Simulation summary

We ran r2SCAN+rVV10 on amorphous HfScSiAlON (23.3 at.% Hf, 9.2 at.% Sc, 5.6 at.% Si, 2 at.% Al, 29.9 at.% O and 29.9 at.% N) (remark: a learned potential made the glass) and found that its κ<sub>min</sub> (Cahill-Pohl, 300 K) is 1.0 W/m-K, its Cahill-Pohl minimum thermal conductivity at high temperature is 1.2 W/m-K, its longitudinal sound velocity is 5.43 km s⁻¹ and its transverse sound velocity is 2.83 km s⁻¹.
We ran HSE06 + SOC on holes in Na<sub>2</sub>AuSb (sodium gold antimonide) in Cmcm and found that its peak relaxation-time-normalized power factor at 600 K with S at least 100 μV K⁻¹ in absolute value is 44 ×10¹⁰ W/(m K² s).
When AlRhO3 in R3c is calculated with r²SCAN, the calculated density is 6.18 g cm⁻³ and the E<sub>coh</sub> is 5.59 eV per atom.
When TiFe2Ir in P4/mmm is calculated with r²SCAN, the Re ε<sub>r</sub> at 633 nm wavelength is 2.8 and the imaginary permittivity ε″ at 633 nm is 34.
When a neutral N vacancy (next to 1 In, 4 Sc and 1 Y) in Y2Sc5InN8 in P4/mmm (32-atom cell) is calculated with optB86b-vdW, the computed ε(lowest unoccupied) − ε(highest occupied) is 0.000 eV.
We ran r²SCAN on Y<sub>5</sub>Si<sub>2</sub>Te<sub>2</sub> in Cmce and found that its spin-wave bandwidth is 100 meV.
When BiInTe<sub>3</sub> (bismuth indium telluride) in P2<sub>1</sub>/m is calculated with r2SCAN+rVV10 shifted to the HSE06 gap, the zero-frequency electronic refractive index is 3.45, the electronic part of the relative permittivity (ε<sub>el</sub>) is 11.9, the real refractive index (589 nm) is 4.06, the optical anisotropy Δn in the long-wavelength limit is 0.637, the optical anisotropy Δn (589 nm) is 0.317 and the direct optical absorption onset E<sub>onset</sub> at 1 μm⁻¹ is 1.13 eV.
We ran r²SCAN on Mg2AuGa in Fm-3m and found that its atomic volume is 18 Å³ per atom.
When TiRhIrGe in I-4m2 is calculated with r²SCAN, the imaginary part of the interband dielectric function at 3 eV is 30 and the imaginary part of the interband dielectric function at 5 eV is 10.
We ran r2SCAN+rVV10 on Fm-3m Pt(100) on I-43d Bi4Si3O12(100) and found that its shortest nearest-neighbor distance across the interface is 2.05 angstrom and its interface dipole Δ is 0.105 eV.
When a sheet of YSI in Pmmn (1 layer) is calculated with r2SCAN+D3(BJ), the cleavage energy E<sub>cl</sub> is 0.2 J m-2.
When SnTe (Fm-3m) is measured, the zone-centre TO phonon is 25.8 cm⁻¹ (rock salt, 4 K). We ran vdW-DF-cx on rock-salt SnTe (remark: without LO-TO splitting) and found that its highest optical phonon frequency at Γ is 32 cm⁻¹.
We ran r²SCAN on intermetallic YMg<sub>5</sub>Pd<sub>6</sub> in P2/m and found that its Y 4d orbital occupancy per atom is 2.2, its E<sub>F</sub>-referenced center of mass of the occupied Y 4d partial DOS is -2.95 eV, its Pd 4d orbital occupancy per atom is 9.6 and its E<sub>F</sub>-referenced center of mass of the occupied Pd 4d partial DOS is -3.26 eV.
When B1 CdO (+2.4% (001) biaxial strain) is calculated with HSE, the min. optical phonon freq. at Γ (imag. as negative) is 180.2 cm⁻¹.
We ran r2SCAN with hybrid band edges on the amorphous Hf<sub>0.9</sub>Mg<sub>0.1</sub>O<sub>1.9</sub>/SiGe<sub>3</sub> interface (remark: a learned potential made the glass; this method failed its lab check) and found that its conduction-edge offset (Hf<sub>0.9</sub>Mg<sub>0.1</sub>O<sub>1.9</sub> relative to SiGe<sub>3</sub>) is 2.287 eV and its valence-edge offset (barrier for holes) is 2.888 eV.
When intermetallic ZrTi<sub>2</sub>Ga<sub>4</sub> in I4/mmm is calculated with r²SCAN, the F<sub>vib</sub>(50 K) is 33 meV/atom, the F<sub>vib</sub>(100 K) is 30 meV/atom, the F<sub>vib</sub>(200 K) is 13 meV/atom, the F<sub>vib</sub>(298 K) is -15 meV/atom, the F<sub>vib</sub>(600 K) is -143 meV/atom and the F<sub>vib</sub>(1000 K) is -372 meV/atom.